First-principles data

According to SOGGA11-X, KNa2Au3SbP in R3m (biaxially strained by +0.8% in the (0001) plane) has a computed band gap Eg of 2.2 eV. According to r2SCAN+DMFT at 600 K, Ca2TiVN4 in P4mm (double counting: following, bands: r2scan, kelvin: 600) has a relative DMFT spectral weight of the magnetic ions at the poorer gap edge (taken as 0 for no gap or a gap set by a wide band) of 0.00 %. At the r2SCAN level, CaAl3 in P63/mmc shows an elastic constant C11 of 115 GPa, an elastic constant C12 of 36.4 GPa, an elastic constant C13 of 37.3 GPa, an elastic constant C33 of 120 GPa and an elastic constant C44 of 33.8 GPa. According to r2SCAN+U, Na4CoTeO6 in P2/c has a computed band gap Eg of 2.6 eV. According to r2SCAN, Cs3RbTc2O8 in C2/m (remark: Some of its fitted couplings may be false, so none of these values can be relied on) has a Weiss constant θ of 1.6 K. At the r2SCAN level, the (101) facet of strontium zincate in Pnma (top layer Zn, then Sr and O, from the bulk band edges) shows a surface EA of 1.6 eV. At the PBEsol level, Sr2PdAgN in P4/mmm shows a (ρλ)_c of 13.87 10⁻¹⁶ Ω m², a Poisson's ratio νH in the Hill approximation of 0.286, a longitudinal sound velocity vl (polycrystalline) of 4.194 km/s, a vt (polycrystal) of 2.297 km/s and a Debye temperature derived from elastic moduli of 273.0 K. According to PBEsol, Sc5InN6 in P4/mmm (biaxially strained by -2% in the (001) plane) has a total energy per atom referenced to zero strain of 13.76 meV per atom and a mean biaxial stress (tension positive) of -10.06 GPa. At the HSE06 with spin–orbit coupling level, Bi4Se3S3 in Pmc21 shows an intrinsic Seebeck coefficient along the a axis at 600 K of -337 μV/K, an intrinsic Seebeck coefficient along the a axis at 900 K of -313 μV/K, a Seebeck coefficient along b at zero doping and T = 600 K of -146 μV/K, a Seebeck coefficient along b at zero doping and T = 900 K of -170 μV/K, an intrinsic Seebeck coefficient along the c axis at 600 K of -579 μV/K and an intrinsic Seebeck coefficient along the c axis at 900 K of -417 μV/K. According to MS1, MgVN2 in R-3m has a N(E) within ~0.2 eV of EF of 0.583 states/eV per atom and an average Fermi velocity of 3.044 10⁵ m/s. At the PBEsol level, Ca6Mg2CuAg3 in I4mm shows a formation energy of -0.2 eV atom⁻¹. At the an estimate of Ce³⁺'s light (r2SCAN+U ΔSCF and a learned potential's force constants, scaled to measurement) level, ordered LiBaMgAlGe0.5Si0.5N4 in P-4 shows an estimated Ce³⁺ 5d→4f emission energy of 1.62 eV.